## Ba3Pd7Pt2 (R-3m)
DFT (r2SCAN) results
absorption cross section per unit volume of a small sphere in water from 400 to 700 nm: 14 μm²/μm³
absorption cross section per unit volume of a small sphere in water from 700 to 1350 nm: 4.8 μm²/μm³

## Fe4Al (I4/m)
DFT (r2SCAN) results
saturation magnetic polarisation Js: 1.95 T
P(EF): -49 %

## TlAg2MoBr8 (P-1)
r²SCAN+U+rVV10 results
net magnetic moment μ: 0.00 μB/atom

## Cu4In2Sn (R-3m), at 3 GPa
DFT (r2SCAN) results
DOS within ~0.2 eV of EF: 0.320 states/eV per atom

## Cs2Bi2US6 (C2/m)
r²SCAN+rVV10 results
hole mass along the a-axis: 9.0 mₑ

## La5Y3P8 (R-3m)
r²SCAN+rVV10 results
lanthanum 5d density of states at the Fermi energy per eV per lanthanum atom: 0.030
lanthanum 4f density of states at the Fermi energy per eV per lanthanum atom: 0.012
yttrium 4d density of states at the Fermi energy per eV per yttrium atom: 0.024
phosphorus 3p density of states at the Fermi energy per eV per phosphorus atom: 0.050

## LiVO3 (C2/c)
DD-RSH-CAM results
computed DD-RSH-CAM direct–fundamental gap difference Eg,dir − Eg: 0.05 eV

## Y2Pb (P4/nmm)
PET-MAD-S 1.6 (machine-learned potential) results
elastic stiffness coefficient c44: 29.78 GPa
Hill-averaged Poisson ratio: 0.258
longitudinal sound speed in the polycrystalline material: 3.798 km s⁻¹
transverse sound velocity vt of the polycrystalline aggregate: 2.168 km s⁻¹
elastic Debye temperature θD: 231.5 K

## SrMo2O4(AsO4)2 (P21/c), at 300 K
DFT (r2SCAN) results
v_median of heat carriers along the axis of largest κ: 1.6 km s⁻¹
median τph (heat carriers, highest-κ direction): 2.2 ps

## Pt2O2F3 (C2/c)
DFT (r2SCAN) results
B/G ratio: 3.27
longitudinal wave speed cL: 4.20 km s⁻¹
shear sound velocity: 1.96 km s⁻¹
mean sound speed: 2.20 km s⁻¹
characteristic Debye temperature Θ: 288 K
minimum lattice thermal conductivity: 0.87 W/m-K

## Ca7Sb3N2 (Cmmm), 121Sb Mössbauer spectroscopy
DFT (r2SCAN) results
site-averaged isomer shift δIS (rel. to InSb): 1.14 mm/s

## TeSe (P2_12_12_1)
r²SCAN+rVV10 results
shear modulus G: 4.6 GPa
Young's modulus (Y): 11.9 GPa
Poisson ratio: 0.31
ρ_calc: 4.92 g/cm3
bulk modulus (K): 9.7 GPa
elastic anisotropy (universal index): 2.4

## C2H7Cl2MnNO2 (C2/c)
r²SCAN + SOC results
anisotropy constant K: 0.069 MJ/m³
magnetic anisotropy ΔE: 0.072 meV per magnetic atom

## Li4FeSbTe2O12 (P1)
harmonic phonons (r²SCAN, with PBEsol+U's Born charges) results
r2SCAN zero-point vibrational energy: 73.8 meV/atom
upper limit of the r2SCAN phonon spectrum: 807 cm-1
lowest r2SCAN vibrational frequency among modes that double the unit cell (negative for an imaginary mode): 44 cm-1
ω_upper/ω_lower of the lowest phonon gap (r2SCAN, 1 if none): 1.03
harmonic ρc_v(298 K) from r2SCAN: 3.004 MJ/(m³·K)

## gallium(III) iodate (P6_3), CB electrons
HSE06 + SOC results
maximum power factor per unit relaxation time (PF/τ) at 300 K: 9.2 ×10¹⁰ W/(m K² s)
maximum power factor per unit relaxation time (PF/τ) at 600 K: 11 ×10¹⁰ W/(m K² s)
maximum power factor per unit relaxation time (PF/τ) at 900 K: 12 ×10¹⁰ W/(m K² s)

## TiWN3 (C2/m), no spin
DFT (r2SCAN) results
ρ_calc: 8.89 g/cm3
cohesive energy of the solid: 6.44 eV/atom

## Cs2K2BeAs2 (R-3m)
r²SCAN + SOC results
valence-band spin-splitting energy: 0.00 meV
valence-band spin-splitting coefficient α: 0.00 eV Å
conduction-band spin splitting: 0.00 meV
k-linear conduction-band spin-splitting coefficient: 0.00 eV Å

## Ag5Se2Cl (C2/m), +2.4% biaxial strain in the (001) plane, other dimensions held
DFT (r2SCAN) results
me*: 0.23 mₑ

## aluminium orthovanadate (Cmcm)
DFT (r2SCAN) results
remark: doubtful
me*: 2.39 mₑ

## KB2SbO6 (R-3)
r²SCAN+D3(BJ) results
direction-averaged optical dielectric constant: 2.761
mean long-wavelength refractive index: 1.661
ne − no: -0.185

## wurtsalt ZnZrN2
PBEsol, with the gap widened to HSE06's results
ion-clamped dielectric constant (Eg increased to the HSE06 value): 7.6
static dielectric constant with the band gap corrected to the HSE06 value: 41.4

## Sc6Ge (C2/m)
DFT (r2SCAN) results
net magnetic moment μ: 0.12 μB/atom

## Li3Pu3SnS8 (R-3m)
DFT (r2SCAN) results
bulk resistivity times mean free path along the axis where the product is largest: 709 ×10⁻¹⁶ Ω m²
spin polarization P of the electric current: 23 %

## GdMoN3 (C2/c)
DFT (r2SCAN) results
electron effective mass mn* (density of states): 2.3 mₑ
conduction-band effective DOS at 300 K: 8.5e+19 cm^-3
energy of the next same-spin conduction band above the lowest conduction band: 0.05 eV
separation between the spin-up and spin-down conduction band minima: 0.05 eV
hole eff. mass: 1.1 mₑ
valence-band density-of-states effective mass: 0.79 mₑ